Simulation summary

With RPBE, we obtain for rock-salt YSb (Fm-3m) (on the lattice of LaSb) an electronic DOS in a window of about ±0.2 eV centered on the Fermi energy of 0.122 states/eV per atom.